Q: What does DFT-r2SCAN give for Nb4Ag3 in P6/mmm?
A: The volume of the conventional unit cell (Z = 1) is 124.0 Å³ and the volume per atom is 17.72 Å³.

Q: What does PET-OMAD-S+D3(BJ) (machine-learned potential) give for ordered Mg0.5Hg1.5SnSe4 in C2?
A: The volume of the conventional unit cell (28 atoms) is 727.7 Å³ and the volume per atom is 25.99 Å³.

Q: What does optB88-vdW give for Zr2PdSb3 in P-4m2?
A: The volume of the conventional unit cell is 136.9 Å³ and the number of atoms in the cell is 6.

Task: estimate the DFT-PBEsol result for ZnO in P3m1.
Answer: volume of the conventional unit cell (Z = 8) 188.3 Å³